DFT results

Calculations on rhombohedral Cd2Mg3SSe4 (space group No. 160) with MACE-MPA-0 (machine-learned potential) yield a cell volume (hexagonal axes) of 827.1 Å³ and a number of formula units Z of 3. Calculations on tetragonal cesium copper iron chloride (Cs2CuFeCl6) (space group No. 139) with r2SCAN+U+rVV10 yield a cell volume of 494.8 Å³, a number of formula units Z of 2 and a volume per atom of 24.74 Å³. With LDA, we obtain for rhombohedral ordered K0.2Na0.8Cl (space group No. 166) a cell volume (hexagonal axes, 30 atoms) of 663.7 Å³. With r2SCAN+rVV10, we obtain for tetragonal aluminum bismuth antimonide (Al2BiSb) (space group No. 122) a cell volume (16 atoms) of 487.4 Å³. With HSE06, we obtain for trigonal barium nickel silver silicide (Ba2NiAg3Si2) (space group No. 156) a cell volume of 192.8 Å³ and a number of atoms in the cell of 8. With PBE, we obtain for tetragonal lead titanium tin oxide (Pb2TiSnO6) (space group No. 123) a cell volume of 132.6 Å³ and a number of atoms in the cell of 10. Calculations on tetragonal La2NbAg intermetallic (space group No. 129) with r2SCAN yield a cell volume of 689.8 Å³ and a number of atoms in the cell of 24. Calculations on tetragonal WFePt6 intermetallic (space group No. 123) with PBEsol yield a cell volume (8 atoms) of 117.7 Å³.